DFT results

compound  space group  method  result
Sc₂InGaN₄  R3̄m  DFT-PBEsol  cell volume (hexagonal axes) 265.1 Å³; number of formula units Z 3; volume per atom 11.05 Å³
InLiO  P4/mmm  DFT-r2SCAN  cell volume (Z = 1) 39.93 Å³
HfSc3N4  Pm-3m  DFT-r2SCAN  cell volume (Z = 1) 90.90 Å³; volume per atom 11.36 Å³
ordered Ca₀.₅Ba₀.₅Hf₀.₅Zr₀.₅O₃  Pm  SevenNet-0 (machine-learned potential)  cell volume 145.9 Å³; number of atoms in the cell 10; volume per atom 14.59 Å³
RbKO  P6̄2m  r²SCAN+rVV10  cell volume 185.6 Å³; number of formula units Z 3
BaC2  P6/mmm  PBE+D3  cell volume (Z = 1) 37.56 Å³; volume per atom 12.52 Å³
Li₂Cr₂Si₂O₁₁  R3  DFT-r2SCAN  cell volume (hexagonal axes, Z = 3) 729.8 Å³; volume per atom 14.31 Å³
monoclinic gallium telluride  C2/m  DFT-r2SCAN  cell volume (Z = 12) 771.4 Å³
TlAuS  Cmcm  vdW-DF-cx  cell volume 308.0 Å³; number of atoms in the cell 12; volume per atom 25.67 Å³
InGa₃N₄  Pmm2  SevenNet-0 (machine-learned potential)  cell volume 101.7 Å³; number of formula units Z 1
Dy₅Au₂Bi  I4/mcm  DFT-r2SCAN  cell volume 854.7 Å³; number of formula units Z 4
KHgCd  Pmna  DFT-r2SCAN  cell volume (12 atoms) 377.5 Å³; volume per atom 31.46 Å³
Zn2Cd3Hg3Se2Te6  P1  DFT-HSE06  cell volume 514.8 Å³; number of formula units Z 1
Ru3Zn  Pmmm  HISS  cell volume (Z = 1) 52.83 Å³
Eu₂H₃I  P3̄m1  SevenNet-l3i5 (machine-learned potential)  cell volume (6 atoms) 112.9 Å³; volume per atom 18.82 Å³
scheelite-type sodium periodate  -  HSE06+D3  cell volume 323.8 Å³; number of formula units Z 4; volume per atom 13.49 Å³